Simulation summary

DFT-PBEsol run on K4SiGeP4 [I222], -1% uniaxial strain along [001] finished: lowest optical phonon frequency at Γ (imaginary shown as negative) = 75.14 cm-1, average ε∞ = 5.917, static refractive index n(0) averaged over directions = 2.432